{"formula": "Li6MnV2O6", "sg": "P-3m1", "xc": "r²SCAN+U", "net spin moment [μB/atom]": 0.00}
{"formula": "tetragonal BaCuTeF", "sg": "P4/nmm", "xc": "r²SCAN+rVV10", "net spin moment [μB/atom]": 0.00}
{"formula": "monoclinic K8Pr6Se3S12", "sg": "P2", "xc": "r²SCAN+rVV10", "remark": "4f moments left out", "net spin moment [μB/atom]": 0.00}
{"formula": "tetragonal VPd4Au3", "sg": "I4/mmm", "xc": "DFT-r2SCAN", "net spin moment [μB/atom]": 0.00}